At the DFT-PBEsol level, ordered Ta4Al0.5Ga0.5Ge (space group P422) (biaxial ε_∥ = +1.2%, (001) plane) shows a minimum optical phonon frequency ω_min at the Γ point (imaginary modes negative) of 89.77 cm^-1.